* α-V2O5 [Pmmn]: r2SCANh calculated band gap 3.16 eV [experiment: band gap 2.2 eV (indirect)]
* MgB<sub>3</sub>C<sub>2</sub>N [C2/c, no. 15]: r2SCAN calculated band gap 1.23 eV